{"compound": "TiTaW6", "space_group": "Pmmm", "system": "-0.8% (001) biaxial strain", "method": "PET-MAD-S 1.6 (machine-learned potential)", "energy relative to the unstrained cell [meV/atom]": 2.155, "mean in-plane stress, positive in tension [GPa]": -2.736}
{"compound": "Ti", "space_group": "Fm-3m", "system": "+0.8% biaxial strain in the (111) plane", "method": "PET-OMAD-S (machine-learned potential)", "energy relative to the unstrained cell [meV/atom]": 1.173, "mean in-plane stress, positive in tension [GPa]": 1.379}
{"compound": "L10 AuCu", "space_group": "P4/mmm", "system": "+1.5% biaxial strain in the (001) plane", "method": "DFT (PBEsol)", "remark": "doubtful", "energy relative to the unstrained cell [meV/atom]": 2.119}
{"compound": "ζ′-Au5Sn", "system": "+2.4% [0001] uniaxial strain, lateral dimensions fixed", "method": "MACE-MPA-0 (machine-learned potential)", "energy relative to the unstrained cell [meV/atom]": 3.609, "uniaxial stress, positive in tension [GPa]": 2.401}
{"compound": "lanthanum indium oxide", "space_group": "R-3c", "system": "uniaxial strain ∥ [0001]: -1%", "method": "DFT (PBE)", "energy relative to the unstrained cell [meV/atom]": 0.606, "uniaxial stress, positive in tension [GPa]": -1.428}
{"compound": "Na2CaSnO4", "space_group": "C2/m", "system": "+1.6% (010) biaxial strain", "method": "DFT (PBEsol)", "energy relative to the unstrained cell [meV/atom]": 3.048, "mean in-plane stress, positive in tension [GPa]": 2.498}
{"compound": "HP3-silicon(IV) sulfide", "system": "(001) biaxial strain, ε_∥ = -4.5%, ε_⊥ = 0", "method": "DFT (PBEsol)", "remark": "doubtful", "energy relative to the unstrained cell [meV/atom]": 15.94}
{"compound": "AlBP2", "space_group": "P-4m2", "system": "-1.5% (110) biaxial strain", "method": "PET-OMat-S (machine-learned potential)", "energy relative to the unstrained cell [meV/atom]": 4.801, "mean in-plane stress, positive in tension [GPa]": -3.233}
{"compound": "cadmium(II) telluride", "system": "+0.75% (111) biaxial strain", "method": "r2SCAN+D3(BJ)", "energy relative to the unstrained cell [meV/atom]": 0.884, "mean in-plane stress, positive in tension [GPa]": 0.547}
{"compound": "gamma-TiCu", "space_group": "P4/nmm", "system": "+2% (001) biaxial strain", "method": "PET-OMat-S (machine-learned potential)", "energy relative to the unstrained cell [meV/atom]": 6.089, "mean in-plane stress, positive in tension [GPa]": 3.468}
{"compound": "InTe", "space_group": "Fm-3m", "system": "-1% biaxial strain in the (111) plane", "method": "vdW-DF-C09", "remark": "doubtful", "energy relative to the unstrained cell [meV/atom]": 1.088}
{"compound": "ordered Mg0.5Zn0.5O", "space_group": "R3m", "system": "uniaxial strain ∥ [11-20]: +0.75%", "method": "rigid-ion Morse (force field)", "energy relative to the unstrained cell [meV/atom]": 0.179, "uniaxial stress, positive in tension [GPa]": 0.639}
{"compound": "gamma-titanium monoaluminide", "space_group": "P4/mmm", "system": "-3% (001) biaxial strain", "method": "DFT (PBEsol)", "remark": "doubtful", "energy relative to the unstrained cell [meV/atom]": 14.98}
{"compound": "ceria (ceric oxide)", "system": "(001) biaxial strain, ε_∥ = +1.5%, ε_⊥ = 0", "method": "DFT (r2SCAN)", "energy relative to the unstrained cell [meV/atom]": 7.470, "mean in-plane stress, positive in tension [GPa]": 6.594}
{"compound": "δ-AuSn", "space_group": "P63/mmc", "system": "+1.6% biaxial strain in the (11-20) plane, other dimensions held", "method": "PW91", "remark": "doubtful", "energy relative to the unstrained cell [meV/atom]": 5.699}
{"compound": "Al2BAs3", "space_group": "P3m1", "system": "shear strain of +1.2% between the [1-100] and [0001] directions", "method": "PET-MAD-S 1.6 (machine-learned potential)", "energy relative to the unstrained cell [meV/atom]": 0.290, "shear stress [GPa]": 0.485}
{"compound": "ordered Si0.5Ge0.5", "space_group": "P-6m2", "system": "uniaxial strain ∥ [11-20]: +2%", "method": "DFT (PBEsol)", "energy relative to the unstrained cell [meV/atom]": 3.784, "uniaxial stress, positive in tension [GPa]": 2.897}
{"compound": "hcp Ag", "space_group": "P63/mmc", "system": "+1% biaxial strain in the (0001) plane", "method": "DFT (r2SCAN)", "remark": "doubtful", "energy relative to the unstrained cell [meV/atom]": 1.683}
{"compound": "Hg4Zn4S7Se", "space_group": "P3m1", "system": "-1.5% uniaxial strain along [0001]", "method": "DFT (PBE)", "energy relative to the unstrained cell [meV/atom]": 1.445, "uniaxial stress, positive in tension [GPa]": -1.286}
{"compound": "Mg3Al2N4", "space_group": "C2/c", "system": "(100) biaxial strain, ε_∥ = +3%, ε_⊥ = 0", "method": "SevenNet-0 (machine-learned potential)", "energy relative to the unstrained cell [meV/atom]": 19.59, "mean in-plane stress, positive in tension [GPa]": 8.641}
{"compound": "yttrium hypocarbide", "space_group": "R-3m", "system": "+3% (0001) biaxial strain", "method": "PET-OMat-S (machine-learned potential)", "energy relative to the unstrained cell [meV/atom]": 19.31, "mean in-plane stress, positive in tension [GPa]": 4.362}
{"compound": "CaCd2P2", "space_group": "P-3m1", "system": "-1.2% (0001) biaxial strain", "method": "PET-OMAD-S (machine-learned potential)", "energy relative to the unstrained cell [meV/atom]": 2.972, "mean in-plane stress, positive in tension [GPa]": -1.895}
{"compound": "GeSi2O6", "space_group": "C2", "system": "+2% (001) biaxial strain", "method": "SevenNet-l3i5 (machine-learned potential)", "energy relative to the unstrained cell [meV/atom]": 2.451, "mean in-plane stress, positive in tension [GPa]": 1.399}
{"compound": "ordered Ga0.5Al0.5N", "space_group": "P3m1", "system": "-1% (11-20) biaxial strain", "method": "DFT (PBEsol)", "energy relative to the unstrained cell [meV/atom]": 2.783, "mean in-plane stress, positive in tension [GPa]": -3.976}
{"compound": "bcc elemental sodium", "system": "-1% (110) biaxial strain", "method": "EAM (force field)", "energy relative to the unstrained cell [meV/atom]": 0.370, "mean in-plane stress, positive in tension [GPa]": -0.153}
{"compound": "Pb4SnSe5", "space_group": "I4/mmm", "system": "+1.5% biaxial strain in the (001) plane", "method": "GFN1-xTB (tight binding)", "energy relative to the unstrained cell [meV/atom]": 10.03, "mean in-plane stress, positive in tension [GPa]": 4.077}
{"compound": "zinc-blende aluminum monophosphide", "space_group": "F-43m", "system": "(001) biaxial strain, ε_∥ = +2%, ε_⊥ = 0", "method": "MACE-MPA-0 (machine-learned potential)", "energy relative to the unstrained cell [meV/atom]": 10.50, "mean in-plane stress, positive in tension [GPa]": 3.931}
{"compound": "ordered W0.5Mo0.5O3", "space_group": "Fm-3m", "system": "+1% (001) biaxial strain", "method": "PW91", "energy relative to the unstrained cell [meV/atom]": 2.783, "mean in-plane stress, positive in tension [GPa]": 5.283}
{"compound": "KLiTe", "space_group": "P4/nmm", "system": "+1% uniaxial strain along [001]", "method": "PET-OMat-S (machine-learned potential)", "energy relative to the unstrained cell [meV/atom]": 0.229, "uniaxial stress, positive in tension [GPa]": 0.233}
{"compound": "cubic zinc monosulfide", "system": "shear strain of +4.5% between the [001] and [110] directions", "method": "Stillinger-Weber (force field)", "energy relative to the unstrained cell [meV/atom]": 3.194, "shear stress [GPa]": 1.233}
{"compound": "rock-salt barium monosulfide", "system": "+1% (001) biaxial strain", "method": "PET-OMAD-S (machine-learned potential)", "energy relative to the unstrained cell [meV/atom]": 2.167, "mean in-plane stress, positive in tension [GPa]": 1.052}
{"compound": "Ba2ZrTiO6", "space_group": "Fm-3m", "system": "-1% uniaxial strain along [111]", "method": "rigid-ion Morse (force field)", "energy relative to the unstrained cell [meV/atom]": 1.129, "uniaxial stress, positive in tension [GPa]": -2.644}